Within DFT-r2SCAN, Sr10Ca in C2/m is found to have a unit cell volume (22 atoms) of 1227 Å³ and a volume per atom of 55.78 Å³.

zinc metaborate (ZnB2O4) in I-4 was studied in DFT-PBE, where its cell volume V (14 atoms) equals 119.6 Å³.